According to r2SCAN, trigonal LiGaS2 (space group P3m1) has a volume of the conventional unit cell of 80.84 Å³ and a number of atoms in the cell of 4.
At the MACE-MPA-0 (machine-learned potential) level, tetragonal W2Ir6SiGe3 (space group I4mm) shows a conventional cell volume of 348.7 Å³ and a number of formula units Z of 2.
According to SevenNet-0+D3(BJ) (machine-learned potential), monoclinic MgGeP2O8 (space group C2/m) has a cell volume V (24 atoms) of 253.2 Å³.
According to r2SCAN, orthorhombic PdNiSi2 (space group Pmn21) has a cell volume V of 107.3 Å³, a number of atoms in the cell of 8 and a volume per atom of 13.41 Å³.
At the r2SCAN+SOC level, trigonal Sn6STe5 (space group P-3m1) shows a cell volume (12 atoms) of 370.2 Å³.
At the PBE level, Sr2ZrSnO6 (space group Pmna) shows a cell volume (Z = 2) of 278.9 Å³.
According to PBE, monoclinic BaPbSn2S4 (space group C2/m) has a unit cell volume (16 atoms) of 447.5 Å³.
According to PBEsol, rhombohedral Nb2MoB6 (space group R-3m) has a unit-cell volume (hexagonal axes) of 241.6 Å³ and a number of formula units Z of 3.
According to r2SCAN, orthorhombic PbTa2Se4 (space group Imm2) has a conventional cell volume of 343.1 Å³ and a number of atoms in the cell of 14.
At the r2SCAN level, hexagonal Hf2PbN (space group P63/mmc) shows a cell volume (8 atoms) of 137.9 Å³.
According to r2SCAN+rVV10, tetragonal CsCaAs (space group P4/nmm) has a volume of the conventional unit cell of 217.6 Å³, a number of formula units Z of 2 and a volume per atom of 36.26 Å³.
At the r2SCAN level, monoclinic BaPt2AlSn (space group P21/m) shows a cell volume of 229.0 Å³ and a number of formula units Z of 2.
According to PBE, tetragonal Ho7Ni4In13 (space group P4/m) has a cell volume V (24 atoms) of 556.3 Å³.
According to PBEsol, rhombohedral BiAlBr6 (space group R-3) has a volume of the unit cell (hexagonal axes, 24 atoms) of 688.9 Å³ and a volume per atom of 28.70 Å³.
At the PBEsol level, orthorhombic Ag2ZnBr4 (space group Aem2) shows a unit cell volume (Z = 4) of 789.0 Å³.
At the r2SCAN level, BOF (space group P63) shows a conventional cell volume of 184.7 Å³ and a number of atoms in the cell of 18.